Calculated properties

GAM predicts that SmOBr in P4/nmm has a volume of the conventional unit cell (6 atoms) of 142.7 Å³ and a volume per atom of 23.79 Å³.
r2SCAN predicts that alpha-lead dioxide has a volume of the conventional unit cell of 164.4 Å³, a number of atoms in the cell of 12 and a volume per atom of 13.70 Å³.
r2SCAN gives AlTaO<sub>4</sub> (aluminum tantalate) in Cmmm a volume of the conventional unit cell of 123.8 Å³ and a number of atoms in the cell of 12.
MACE-MPA-0 (machine-learned potential) predicts that Ni3Sn in Pmmn has a volume of the conventional unit cell (Z = 2) of 103.5 Å³.
PBEsol gives InPS in P2<sub>1</sub>/m a volume of the conventional unit cell (Z = 2) of 119.8 Å³.
r2SCAN predicts that ErPdP in Pnma has a volume of the conventional unit cell of 209.3 Å³, a number of atoms in the cell of 12 and a volume per atom of 17.44 Å³.
r²SCAN+rVV10 predicts that GeSb<sub>3</sub> in R-3m has a volume of the conventional unit cell (hexagonal axes, 24 atoms) of 677.6 Å³.
PET-OMat-S (machine-learned potential) predicts that ScF3 in R-3c has a volume of the conventional unit cell (hexagonal axes) of 403.7 Å³, a number of formula units Z of 6 and a volume per atom of 16.82 Å³.
PBE+D3(BJ) predicts that ordered W<sub>0.5</sub>Mo<sub>0.5</sub>Te<sub>2</sub> in Pmn2<sub>1</sub> has a volume of the conventional unit cell of 294.1 Å³ and a number of atoms in the cell of 12.
LDA predicts that ScB<sub>5</sub>P<sub>6</sub> in P-62m has a volume of the conventional unit cell (Z = 1) of 178.1 Å³ and a volume per atom of 14.84 Å³.
r2SCAN gives the Sc-Ta-Pd compound ScTaPd<sub>6</sub> in P4/mmm a volume of the conventional unit cell of 123.8 Å³, a number of formula units Z of 1 and a volume per atom of 15.48 Å³.
r2SCAN predicts that FePt5Ga2 in Cmmm has a volume of the conventional unit cell (16 atoms) of 235.0 Å³ and a volume per atom of 14.69 Å³.
r2SCAN gives La<sub>4</sub>Ta<sub>4</sub>W<sub>5</sub>O<sub>27</sub> (lanthanum tantalum tungsten oxide) in P-3c1 a volume of the conventional unit cell of 1082 Å³ and a number of formula units Z of 2.
HSEsol gives sylvanite (AgAuTe<sub>4</sub>) a volume of the conventional unit cell (Z = 2) of 333.6 Å³ and a volume per atom of 27.80 Å³.
PBE gives Hg<sub>2</sub>Zn<sub>3</sub>S<sub>3</sub>Se<sub>2</sub> in Cm a volume of the conventional unit cell (20 atoms) of 483.1 Å³.
LDA predicts that ordered Ge<sub>0.125</sub>Si<sub>0.875</sub> in Pm has a volume of the conventional unit cell (8 atoms) of 160.1 Å³.
PBE gives the Mg-Fe compound MgFe<sub>2</sub> in Fd-3m a volume of the conventional unit cell of 327.4 Å³, a number of formula units Z of 8 and a volume per atom of 13.64 Å³.
r²SCAN+D4 gives Ga<sub>3</sub>N<sub>2</sub>P in Cmc2<sub>1</sub> a volume of the conventional unit cell (24 atoms) of 328.9 Å³.
r²SCAN+D3(BJ)-ATM predicts that MgBeSe2 in Cm has a volume of the conventional unit cell (Z = 4) of 337.8 Å³.
PBEsol gives CuInSe<sub>2</sub> (copper indium diselenide) in R3m a volume of the conventional unit cell (hexagonal axes, 12 atoms) of 288.3 Å³ and a volume per atom of 24.03 Å³.
HSE06 gives Nb<sub>6</sub>CuP<sub>2</sub> (niobium copper phosphide) in P-62m a volume of the conventional unit cell (Z = 1) of 142.3 Å³.
HSE06 gives CdTi<sub>2</sub>C (cadmium titanium carbide) in Cm a volume of the conventional unit cell of 119.0 Å³ and a number of atoms in the cell of 8.
SevenNet-l3i5 (machine-learned potential) predicts that MoNiSi (molybdenum nickel silicide) in F-43m has a volume of the conventional unit cell (Z = 4) of 175.4 Å³ and a volume per atom of 14.61 Å³.
r2SCAN gives Mg<sub>2</sub>MnN<sub>2</sub> (magnesium manganese nitride) in I4/mmm a volume of the conventional unit cell of 118.5 Å³ and a number of atoms in the cell of 10.
LDA gives Bi2RuScO6 in R3, #146 (remark: doubtful) a volume of the conventional unit cell (hexagonal axes) of 365.8 Å³, a number of formula units Z of 3 and a volume per atom of 12.19 Å³.
PBEsol gives pyrochlore KOs<sub>2</sub>O<sub>6</sub> a volume of the conventional unit cell (Z = 8) of 1021 Å³.
MACE-MPA-0 (machine-learned potential) predicts that Mg<sub>2</sub>Pb<sub>2</sub>Zn<sub>3</sub>S<sub>7</sub> (magnesium lead zinc sulfide) in Cm has a volume of the conventional unit cell of 689.1 Å³ and a number of atoms in the cell of 28.
r2SCAN gives Ba<sub>4</sub>Mn<sub>2</sub>TiSnO<sub>11</sub> in P4<sub>2</sub>/mmc a volume of the conventional unit cell (Z = 2) of 521.7 Å³ and a volume per atom of 13.73 Å³.
r2SCAN predicts that Ca<sub>2</sub>YP (calcium yttrium phosphide) in P4/nmm has a volume of the conventional unit cell of 1595 Å³ and a number of atoms in the cell of 48.
PET-OMat-S (machine-learned potential) gives the Co-Pd-Ni compound Co<sub>5</sub>Pd<sub>2</sub>Ni<sub>5</sub> in C2/m a volume of the conventional unit cell of 279.0 Å³ and a number of atoms in the cell of 24.
r2SCAN predicts that Sr2MgBi2 in Cmc21 has a volume of the conventional unit cell (20 atoms) of 719.2 Å³.
PBEsol predicts that MoSi2-type Au<sub>2</sub>Al in I4/mmm has a volume of the conventional unit cell of 96.85 Å³ and a number of atoms in the cell of 6.